DFT results

Au2Cu3Ni2 (C2/m) was studied in DFT-r2SCAN, where its g(EF) equals 0.44 per eV per atom.

Cr2Sc4Si3C3 (C2/c) was studied in DFT-r2SCAN, where its g(EF) equals 0.26 per eV per atom.